{"formula": "yttrium chromium nitride (Y2CrN)", "sg": "R-3m, rhombohedral", "xc": "HSE12s", "cell volume V (hexagonal axes, 12 atoms) [Å³]": 252.5}
{"formula": "hafnium zirconium titanium nitride (HfZrTi4N6)", "sg": "Cm, monoclinic", "xc": "r²SCAN", "cell volume V [Å³]": 249.3, "number of formula units Z": 2, "volume per atom [Å³]": 10.39}
{"formula": "Na2BrI", "sg": "R-3m, rhombohedral", "xc": "MACE-MPA-0 (machine-learned potential)", "cell volume V (hexagonal axes) [Å³]": 374.0, "number of formula units Z": 3, "volume per atom [Å³]": 31.16}
{"formula": "zirconium molybdenum phosphide (ZrMoP)", "sg": "P-62m, hexagonal", "xc": "GGA-PBE", "cell volume V (Z = 3) [Å³]": 144.4}